First-principles data

Tl3InNp2Se6 (space group C2/m); r2SCAN+rVV10; computed energy gap for the semiconducting spin direction: 0.91 eV
Rb4NaZn3F12 (space group Im-3m); r2SCAN; computed energy gap for the semiconducting spin direction: 6.17 eV
Ca8Cr3N8 (space group C2/m); r2SCAN; computed energy gap for the semiconducting spin direction: 1.46 eV
PuCm2O6 (space group P-3m1); r2SCAN; computed energy gap for the semiconducting spin direction: 3.09 eV
Cs2Cu2PuO6 (space group R-3m); r2SCAN; computed energy gap for the semiconducting spin direction: 1.75 eV
Tl2U2TiS6 (space group C2/m); r2SCAN+rVV10; computed energy gap for the semiconducting spin direction: 2.30 eV